Q: What does r2SCAN+rVV10 shifted to the HSE06 gap give for triclinic C10H14B2CdCl4N2O4 (#2)?
A: The refractive index n at 18° from [100] (λ = 589 nm) is 1.62, the principal refractive index at 589 nm (axis inclined 26° to c) is 1.86 and the index of refraction at 589 nm along a principal axis tilted 32° from b is 1.89.

Task: estimate the r2SCAN shifted to the HSE06 gap result for monoclinic Rb3CuHg2F9 (#12).
Answer: refractive index n at 38° from [100] (λ = 589 nm) 1.62, refractive index along the b axis at 589 nm 1.64 and principal refractive index at 589 nm (axis inclined 36° to c) 1.64

Task: estimate the r2SCAN shifted to the HSE06 gap result for Ba2BN2Cl (R-3m).
Answer: no(589 nm) 1.87 and refractive index along the c axis at 589 nm 1.96

Q: What does r2SCAN+rVV10 shifted to the HSE06 gap give for monoclinic KNbOBr2Cl2 (#5)?
A: The refractive index along the b axis at 589 nm is 1.99, the principal refractive index at 589 nm (axis inclined 38° to c) is 2.10 and the refractive index n at 23° from [100] (λ = 589 nm) is 2.33.

Task: estimate the r2SCAN+rVV10 shifted to the HSE06 gap result for monoclinic KNaCe2Se4 (#10).
Answer: refractive index along c* at a wavelength of 589 nm 2.09, refractive index along the b axis at 589 nm 2.22 and a-axis refractive index at 589 nm 2.22

Task: estimate the r2SCAN+U+rVV10 shifted to the HSE06 gap result for monoclinic Ca5MnBr12 (#12).
Answer: refractive index along c* at a wavelength of 589 nm 1.81, a-axis refractive index at 589 nm 1.84 and refractive index along the b axis at 589 nm 1.84

Task: estimate the r2SCAN+rVV10 shifted to the HSE06 gap result for RbBeScSe3 (P21/m).
Answer: principal refractive index at 589 nm (axis inclined 29° to c) 2.30, refractive index n at 51° from [100] (λ = 589 nm) 2.52 and refractive index along the b axis at 589 nm 2.56

Q: What does r2SCAN shifted to the HSE06 gap give for hexagonal K3Mo2O7Br (#194)?
A: The no(589 nm) is 1.91 and the refractive index along the c axis at 589 nm is 1.82.